SrMg<sub>2</sub>AlGe [I4mm] by PET-MAD-S 1.6 (machine-learned potential) -> G<sub>VRH</sub> 31.17 GPa, VRH Young's modulus 75.15 GPa, second-order elastic constant C<sub>11</sub> 72.75 GPa, second-order elastic constant C<sub>12</sub> 22.13 GPa, second-order elastic constant C<sub>13</sub> 27.77 GPa, second-order elastic constant C<sub>33</sub> 83.93 GPa